Crystal & Space group & Method & Result \\
\hline
Sc₂AgSn₄ & I4/mmm, #139 & r²SCAN & interband part of Im ε(ω) at a photon energy of 3 eV 12; interband part of Im ε(ω) at a photon energy of 5 eV 7.6 \\
Zr2PdZn2 & P4/mbm & r²SCAN & interband part of Im ε(ω) at a photon energy of 3 eV 13; interband part of Im ε(ω) at a photon energy of 5 eV 6.2 \\
ZrTaRu₂ & Fm-3m, #225 & r²SCAN & interband part of Im ε(ω) at a photon energy of 3 eV 25; interband part of Im ε(ω) at a photon energy of 5 eV 15 \\
La2RhGe & Amm2 & r²SCAN & interband part of Im ε(ω) at a photon energy of 3 eV 13; interband part of Im ε(ω) at a photon energy of 5 eV 8.4 \\
CaMg₅Pt₂ & Immm, #71 & r²SCAN & interband part of Im ε(ω) at a photon energy of 3 eV 4.9; interband part of Im ε(ω) at a photon energy of 5 eV 2.9 \\
PdAs & P6₃/mmc, #194 & r²SCAN & interband part of Im ε(ω) at a photon energy of 0.5 eV 70; interband part of Im ε(ω) at a photon energy of 0.75 eV 46; interband part of Im ε(ω) at a photon energy of 1 eV 41; interband part of Im ε(ω) at a photon energy of 1.25 eV 33; interband part of Im ε(ω) at a photon energy of 1.5 eV 25; interband part of Im ε(ω) at a photon energy of 2 eV 12 \\
type-II clathrate CsNa₂Ge₁₇ & - & r²SCAN & interband part of Im ε(ω) at a photon energy of 3 eV 16; interband part of Im ε(ω) at a photon energy of 5 eV 14 \\
W2C & Pnnm & r²SCAN & interband part of Im ε(ω) at a photon energy of 0.5 eV 60; interband part of Im ε(ω) at a photon energy of 0.75 eV 50; interband part of Im ε(ω) at a photon energy of 1 eV 38; interband part of Im ε(ω) at a photon energy of 1.25 eV 36; interband part of Im ε(ω) at a photon energy of 1.5 eV 30; interband part of Im ε(ω) at a photon energy of 2 eV 20 \\
YCuZn & C2/m, #12 & r²SCAN & interband part of Im ε(ω) at a photon energy of 0.5 eV 90; interband part of Im ε(ω) at a photon energy of 0.75 eV 60; interband part of Im ε(ω) at a photon energy of 1 eV 42; interband part of Im ε(ω) at a photon energy of 1.25 eV 31; interband part of Im ε(ω) at a photon energy of 1.5 eV 20; interband part of Im ε(ω) at a photon energy of 2 eV 13 \\
Sr₃MgIn₂ & Cmmm, #65 & r²SCAN & interband part of Im ε(ω) at a photon energy of 0.5 eV 32; interband part of Im ε(ω) at a photon energy of 0.75 eV 12; interband part of Im ε(ω) at a photon energy of 1 eV 12; interband part of Im ε(ω) at a photon energy of 1.25 eV 15; interband part of Im ε(ω) at a photon energy of 1.5 eV 15; interband part of Im ε(ω) at a photon energy of 2 eV 14 \\
Fe₂Ga & P-62m, #189 & r²SCAN & interband part of Im ε(ω) at a photon energy of 0.5 eV 59; interband part of Im ε(ω) at a photon energy of 0.75 eV 34; interband part of Im ε(ω) at a photon energy of 1 eV 29; interband part of Im ε(ω) at a photon energy of 1.25 eV 22; interband part of Im ε(ω) at a photon energy of 1.5 eV 20; interband part of Im ε(ω) at a photon energy of 2 eV 17 \\
Ba₂AgAu₃Zn₄ & P-4m2, #115 & r²SCAN & interband part of Im ε(ω) at a photon energy of 3 eV 7.0; interband part of Im ε(ω) at a photon energy of 5 eV 5.5 \\
Hf₂TiIn & I4/mmm, #139 & r²SCAN & interband part of Im ε(ω) at a photon energy of 3 eV 14; interband part of Im ε(ω) at a photon energy of 5 eV 7.1 \\
Nb₄C₃As & P6₃/mmc, #194 & r²SCAN & interband part of Im ε(ω) at a photon energy of 3 eV 14; interband part of Im ε(ω) at a photon energy of 5 eV 10 \\
LaNiSb & P6₃mc, #186 & r²SCAN & interband part of Im ε(ω) at a photon energy of 0.5 eV 3.6; interband part of Im ε(ω) at a photon energy of 0.75 eV 28; interband part of Im ε(ω) at a photon energy of 1 eV 23; interband part of Im ε(ω) at a photon energy of 1.25 eV 19; interband part of Im ε(ω) at a photon energy of 1.5 eV 17; interband part of Im ε(ω) at a photon energy of 2 eV 14 \\
Zr2GaC & P63/mmc & r²SCAN & interband part of Im ε(ω) at a photon energy of 3 eV 12; interband part of Im ε(ω) at a photon energy of 5 eV 10 \\
V₅Si & Cmmm, #65 & r²SCAN & interband part of Im ε(ω) at a photon energy of 0.5 eV 82; interband part of Im ε(ω) at a photon energy of 0.75 eV 68; interband part of Im ε(ω) at a photon energy of 1 eV 48; interband part of Im ε(ω) at a photon energy of 1.25 eV 31; interband part of Im ε(ω) at a photon energy of 1.5 eV 26; interband part of Im ε(ω) at a photon energy of 2 eV 23 \\
Sc₃MgIr₈ & P3m1, #156 & r²SCAN & interband part of Im ε(ω) at a photon energy of 0.5 eV 77; interband part of Im ε(ω) at a photon energy of 0.75 eV 65; interband part of Im ε(ω) at a photon energy of 1 eV 57; interband part of Im ε(ω) at a photon energy of 1.25 eV 52; interband part of Im ε(ω) at a photon energy of 1.5 eV 43; interband part of Im ε(ω) at a photon energy of 2 eV 38 \\
LaPdAl₆ & P4/mmm, #123 & r²SCAN & interband part of Im ε(ω) at a photon energy of 0.5 eV 46; interband part of Im ε(ω) at a photon energy of 0.75 eV 36; interband part of Im ε(ω) at a photon energy of 1 eV 34; interband part of Im ε(ω) at a photon energy of 1.25 eV 32; interband part of Im ε(ω) at a photon energy of 1.5 eV 29; interband part of Im ε(ω) at a photon energy of 2 eV 26 \\
BaNiSb₂ & Cmcm, #63 & r2SCAN+rVV10 & interband part of Im ε(ω) at a photon energy of 0.5 eV 48; interband part of Im ε(ω) at a photon energy of 0.75 eV 34; interband part of Im ε(ω) at a photon energy of 1 eV 25; interband part of Im ε(ω) at a photon energy of 1.25 eV 23; interband part of Im ε(ω) at a photon energy of 1.5 eV 19; interband part of Im ε(ω) at a photon energy of 2 eV 12 \\
Ti3CPN & P-3m1 & r²SCAN & interband part of Im ε(ω) at a photon energy of 0.5 eV 100; interband part of Im ε(ω) at a photon energy of 0.75 eV 67; interband part of Im ε(ω) at a photon energy of 1 eV 48; interband part of Im ε(ω) at a photon energy of 1.25 eV 43; interband part of Im ε(ω) at a photon energy of 1.5 eV 29; interband part of Im ε(ω) at a photon energy of 2 eV 17 \\
TiWTc & Cmcm & r²SCAN & interband part of Im ε(ω) at a photon energy of 0.5 eV 31; interband part of Im ε(ω) at a photon energy of 0.75 eV 23; interband part of Im ε(ω) at a photon energy of 1 eV 25; interband part of Im ε(ω) at a photon energy of 1.25 eV 29; interband part of Im ε(ω) at a photon energy of 1.5 eV 27; interband part of Im ε(ω) at a photon energy of 2 eV 33 \\
Er2Ru3Ge5 & Ibam & r²SCAN & interband part of Im ε(ω) at a photon energy of 3 eV 16; interband part of Im ε(ω) at a photon energy of 5 eV 12 \\
Mg₃AuSn & Pmma, #51 & r²SCAN & interband part of Im ε(ω) at a photon energy of 0.5 eV 73; interband part of Im ε(ω) at a photon energy of 0.75 eV 37; interband part of Im ε(ω) at a photon energy of 1 eV 27; interband part of Im ε(ω) at a photon energy of 1.25 eV 24; interband part of Im ε(ω) at a photon energy of 1.5 eV 19; interband part of Im ε(ω) at a photon energy of 2 eV 29 \\